formula	functional	interfacial separation [angstrom]
Ir(001)/polar orthorhombic hafnia-structured ZrO<sub>2</sub>(210)	r2SCAN+rVV10	1.99
Rh(111)/ZnGa<sub>2</sub>O<sub>4</sub>(001)	r2SCAN+rVV10	1.74
Sb(0001)/PdCoO<sub>2</sub>(01−12)	r2SCAN+rVV10	1.97
Ga(010)/HfN(001)	r2SCAN+rVV10	2.40
Bi(0001) on YVO4(100) (zircon structure)	r2SCAN+rVV10	2.48
Ni(001)/NaTaO<sub>3</sub>(001)	r2SCAN+rVV10	1.46
Pd(111)/HfSiO<sub>4</sub>(100)	r2SCAN+rVV10	1.94
Ir(001)/Y<sub>2</sub>O<sub>3</sub>(110)	r2SCAN+rVV10	2.26
Al3Sc(111) on SiC(110) (zinc blende structure)	r2SCAN+rVV10	1.98
Ce(001) on CaF2(111) (fluorite structure)	r2SCAN+rVV10	2.55
Pd(111)/BaO(110)	r2SCAN+rVV10	2.32
Ru(0001)/LaInO<sub>3</sub>(100)	r2SCAN+rVV10	1.48
Re(0001) on Li3PO4(110) (lithiophosphate structure)	r2SCAN+rVV10	2.35
Ag(111) on HfSiO4(100) (zircon structure)	r2SCAN+rVV10	2.21
Pd(001) on MgO(110) (rock salt structure)	r2SCAN+rVV10	2.15
Cd(0001)/HfGeO<sub>4</sub>(001)	r2SCAN+rVV10	2.81
Ti(0001)/YOF(0001)	r2SCAN+rVV10	1.23
Ag(001)/LiTaO<sub>3</sub>(10−10)	r2SCAN+rVV10	1.97
Os(0001) on CuAlO2(01−12) (delafossite structure)	r2SCAN+rVV10	2.03
Co(0001)/Mg<sub>2</sub>SiO<sub>4</sub>(100)	r2SCAN+rVV10	2.30
Ni(001)/ScN(001)	r2SCAN+rVV10	2.10
Zn(0001)/polar orthorhombic hafnia-structured HfO<sub>2</sub>(210)	r2SCAN+rVV10	2.16
Pt(001)/Ti-terminated PbTiO<sub>3</sub>(100)	r2SCAN+rVV10	2.16
Mo(110)/TiC(110)	r2SCAN+rVV10	1.49
Fe(110) on Bi2O3(−101) (bismite structure)	r2SCAN+rVV10	1.42
Pb(111)/HfC(110)	r2SCAN+rVV10	2.22